Simulation summary

- tetragonal AuRu2Sc3 in P4/mmm: r²SCAN+SOC unit cell volume (6 atoms) 103.0 Å³
- Zr7TaC4 in P3m1: HSEsol unit cell volume 197.2 Å³, number of formula units Z 1
- WTeO6 in P4/mmm: r²SCAN+SOC cell volume (Z = 1) 107.6 Å³
- TiRuO4 in I41md: MACE-MPA-0 (machine-learned potential) unit cell volume (Z = 4) 260.4 Å³
- orthorhombic TiZr2HfN4 in Pmm2: PET-OMat-S (machine-learned potential) unit-cell volume 91.63 Å³, number of formula units Z 1
- hexagonal KAs4O6Br in P6/mmm: SCAN+rVV10 unit-cell volume 211.1 Å³, number of atoms in the cell 12
- cubic SnRhHfLi in F-43m: r²SCAN conventional cell volume 264.4 Å³, number of formula units Z 4
- La2Mg2Zn15 in R-3m: r²SCAN cell volume (hexagonal axes, 57 atoms) 962.2 Å³